DFT results

Task: estimate the r2SCAN+rVV10 shifted to the HSE06 gap result for NaLa2USe6 (R3).
Answer: calculated absorption onset relative to the band gap 0.30 eV, lowest photon energy with direct absorption coefficient α_dir ≥ 10 μm⁻¹ 2.78 eV, direct absorption coefficient at 589 nm 0.00 per μm and photovoltaic efficiency limit of a 0.5 μm film from direct optical transitions 10.0 %

Task: estimate the r2SCAN shifted to the HSE06 gap result for orthorhombic BaPdO2 (Cmcm).
Answer: calculated absorption onset relative to the band gap 0.32 eV, lowest photon energy with direct absorption coefficient α_dir ≥ 10 μm⁻¹ 3.93 eV, direct absorption coefficient at 589 nm 0.00 per μm and photovoltaic efficiency limit of a 0.5 μm film from direct optical transitions 7.3 %

Task: estimate the r2SCAN shifted to the HSE06 gap result for monoclinic Sr2Ag2ZrS5 (C2/m).
Answer: calculated absorption onset relative to the band gap 0.82 eV, lowest photon energy with direct absorption coefficient α_dir ≥ 10 μm⁻¹ 2.79 eV, direct absorption coefficient at 589 nm 1.2 per μm and photovoltaic efficiency limit of a 0.5 μm film from direct optical transitions 15.9 %

Task: estimate the r2SCAN+rVV10 shifted to the HSE06 gap result for monoclinic Hg5At2 (C2/m).
Answer: calculated absorption onset relative to the band gap 0.53 eV, lowest photon energy with direct absorption coefficient α_dir ≥ 10 μm⁻¹ 1.53 eV, direct absorption coefficient at 589 nm 49 per μm and photovoltaic efficiency limit of a 0.5 μm film from direct optical transitions 13.5 %

Task: estimate the r2SCAN+rVV10 shifted to the HSE06 gap result for tetragonal K2Eu2BiSb (P4mm).
Answer: calculated absorption onset relative to the band gap 0.05 eV, lowest photon energy with direct absorption coefficient α_dir ≥ 10 μm⁻¹ 1.69 eV, direct absorption coefficient at 589 nm 8.9 per μm and photovoltaic efficiency limit of a 0.5 μm film from direct optical transitions 31.2 %

Task: estimate the r2SCAN shifted to the HSE06 gap result for monoclinic NaAuP2 (C2/c).
Answer: calculated absorption onset relative to the band gap 0.72 eV, lowest photon energy with direct absorption coefficient α_dir ≥ 10 μm⁻¹ 2.20 eV, direct absorption coefficient at 589 nm 7.1 per μm and photovoltaic efficiency limit of a 0.5 μm film from direct optical transitions 10.0 %

Q: What does r2SCAN shifted to the HSE06 gap give for Cu2ZrS3 (C2/m)?
A: The calculated absorption onset relative to the band gap is 0.37 eV, the lowest photon energy with direct absorption coefficient α_dir ≥ 10 μm⁻¹ is 2.28 eV, the direct absorption coefficient at 589 nm is 6.9 per μm and the photovoltaic efficiency limit of a 0.5 μm film from direct optical transitions is 21.4 %.

Q: What does r2SCAN shifted to the HSE06 gap give for GdYCu2O2Te2 (P4mm)?
A: The calculated absorption onset relative to the band gap is 0.22 eV, the lowest photon energy with direct absorption coefficient α_dir ≥ 10 μm⁻¹ is 3.22 eV, the direct absorption coefficient at 589 nm is 0.00 per μm and the photovoltaic efficiency limit of a 0.5 μm film from direct optical transitions is 14.5 %.

Task: estimate the r2SCAN+U shifted to the HSE06 gap result for tetragonal Fr2FeF6 (I4/mmm).
Answer: calculated absorption onset relative to the band gap 0.12 eV, lowest photon energy with direct absorption coefficient α_dir ≥ 10 μm⁻¹ 4.21 eV, direct absorption coefficient at 589 nm 0.00 per μm and photovoltaic efficiency limit of a 0.5 μm film from direct optical transitions 3.7 %

Q: What does r2SCAN+rVV10 shifted to the HSE06 gap give for ZnGa2TeSe3 (P1)?
A: The calculated absorption onset relative to the band gap is 0.17 eV, the lowest photon energy with direct absorption coefficient α_dir ≥ 10 μm⁻¹ is 3.08 eV, the direct absorption coefficient at 589 nm is 0.00 per μm and the photovoltaic efficiency limit of a 0.5 μm film from direct optical transitions is 15.0 %.

Task: estimate the r2SCAN+rVV10 shifted to the HSE06 gap result for orthorhombic RaVSe3 (Cmc2_1).
Answer: calculated absorption onset relative to the band gap 0.21 eV, lowest photon energy with direct absorption coefficient α_dir ≥ 10 μm⁻¹ 0.75 eV, direct absorption coefficient at 589 nm 27 per μm and photovoltaic efficiency limit of a 0.5 μm film from direct optical transitions 6.4 %

Task: estimate the r2SCAN shifted to the HSE06 gap result for Tl2PbOsO6 (R-3).
Answer: calculated absorption onset relative to the band gap 0.36 eV, lowest photon energy with direct absorption coefficient α_dir ≥ 10 μm⁻¹ 1.25 eV, direct absorption coefficient at 589 nm 52 per μm and photovoltaic efficiency limit of a 0.5 μm film from direct optical transitions 13.7 %

Task: estimate the r2SCAN shifted to the HSE06 gap result for tetragonal Lu2Cu2O2SeS (P4mm).
Answer: calculated absorption onset relative to the band gap 0.05 eV, lowest photon energy with direct absorption coefficient α_dir ≥ 10 μm⁻¹ 3.62 eV, direct absorption coefficient at 589 nm 0.00 per μm and photovoltaic efficiency limit of a 0.5 μm film from direct optical transitions 13.7 %

Q: What does r2SCAN shifted to the HSE06 gap give for orthorhombic LiScPu2O8 (Cmmm)?
A: The calculated absorption onset relative to the band gap is 0.04 eV, the lowest photon energy with direct absorption coefficient α_dir ≥ 10 μm⁻¹ is 2.37 eV, the direct absorption coefficient at 589 nm is 0.00 per μm and the photovoltaic efficiency limit of a 0.5 μm film from direct optical transitions is 14.8 %.

Task: estimate the r2SCAN+rVV10 shifted to the HSE06 gap result for K2AuAs (Cmcm).
Answer: calculated absorption onset relative to the band gap 0.51 eV, lowest photon energy with direct absorption coefficient α_dir ≥ 10 μm⁻¹ 2.30 eV, direct absorption coefficient at 589 nm 1.4 per μm and photovoltaic efficiency limit of a 0.5 μm film from direct optical transitions 19.7 %

Q: What does r2SCAN+rVV10 shifted to the HSE06 gap give for tetragonal Cd2SnSiAs4 (I-4)?
A: The calculated absorption onset relative to the band gap is 0.12 eV, the lowest photon energy with direct absorption coefficient α_dir ≥ 10 μm⁻¹ is 2.07 eV, the direct absorption coefficient at 589 nm is 11 per μm and the photovoltaic efficiency limit of a 0.5 μm film from direct optical transitions is 26.7 %.

Task: estimate the r2SCAN shifted to the HSE06 gap result for tetragonal LiSr2AgO4 (P4/mmm).
Answer: calculated absorption onset relative to the band gap 0.89 eV, lowest photon energy with direct absorption coefficient α_dir ≥ 10 μm⁻¹ 3.41 eV, direct absorption coefficient at 589 nm 0.00 per μm and photovoltaic efficiency limit of a 0.5 μm film from direct optical transitions 3.9 %

Q: What does r2SCAN shifted to the HSE06 gap give for orthorhombic BaMgSi (Pnma)?
A: The calculated absorption onset relative to the band gap is 0.05 eV, the lowest photon energy with direct absorption coefficient α_dir ≥ 10 μm⁻¹ is 1.19 eV, the direct absorption coefficient at 589 nm is 48 per μm and the photovoltaic efficiency limit of a 0.5 μm film from direct optical transitions is 7.5 %.

Q: What does r2SCAN shifted to the HSE06 gap give for CdP2 (Pna21)?
A: The calculated absorption onset relative to the band gap is 0.37 eV, the lowest photon energy with direct absorption coefficient α_dir ≥ 10 μm⁻¹ is 2.68 eV, the direct absorption coefficient at 589 nm is 0.00 per μm and the photovoltaic efficiency limit of a 0.5 μm film from direct optical transitions is 10.8 %.

Q: What does r2SCAN shifted to the HSE06 gap give for Na3Tl3CoO8 (R-3m)?
A: The calculated absorption onset relative to the band gap is 0.71 eV, the lowest photon energy with direct absorption coefficient α_dir ≥ 10 μm⁻¹ is 3.08 eV, the direct absorption coefficient at 589 nm is 0.028 per μm and the photovoltaic efficiency limit of a 0.5 μm film from direct optical transitions is 9.2 %.

Q: What does r2SCAN+rVV10 shifted to the HSE06 gap give for C12H11Cl2N3Zn (P-1)?
A: The calculated absorption onset relative to the band gap is 0.10 eV and the lowest photon energy with direct absorption coefficient α_dir ≥ 10 μm⁻¹ is 2.21 eV.

Task: estimate the r2SCAN+U shifted to the HSE06 gap result for tetragonal Sr3CaMn2O8 (P4mm).
Answer: calculated absorption onset relative to the band gap 0.22 eV, lowest photon energy with direct absorption coefficient α_dir ≥ 10 μm⁻¹ 3.26 eV, direct absorption coefficient at 589 nm 0.00 per μm and photovoltaic efficiency limit of a 0.5 μm film from direct optical transitions 10.2 %

Task: estimate the r2SCAN+U shifted to the HSE06 gap result for rhombohedral SrLa3Mn3CrO12 (R3).
Answer: calculated absorption onset relative to the band gap 0.25 eV, lowest photon energy with direct absorption coefficient α_dir ≥ 10 μm⁻¹ 1.29 eV, direct absorption coefficient at 589 nm 34 per μm and photovoltaic efficiency limit of a 0.5 μm film from direct optical transitions 23.9 %

Task: estimate the r2SCAN shifted to the HSE06 gap result for SnIrTe (P21/c).
Answer: calculated absorption onset relative to the band gap 0.33 eV, lowest photon energy with direct absorption coefficient α_dir ≥ 10 μm⁻¹ 1.52 eV, direct absorption coefficient at 589 nm 30 per μm and photovoltaic efficiency limit of a 0.5 μm film from direct optical transitions 21.8 %